[HSE06+D3] monoclinic InSeF (space group C2/m, No. 12): cell volume = 265.3 Å³, number of formula units Z = 4
[r2SCAN meta-GGA] rhombohedral Sc2YInO6 (space group R3, No. 146): unit cell volume (hexagonal axes) = 378.6 Å³, number of formula units Z = 3, volume per atom = 12.62 Å³